Computed values

When tetragonal NbV<sub>5</sub>Mo<sub>4</sub> in P4/mmm is calculated with r2SCAN, the interband contribution to ε<sub>2</sub> at 3 eV is 23 and the interband contribution to ε<sub>2</sub> at 5 eV is 15.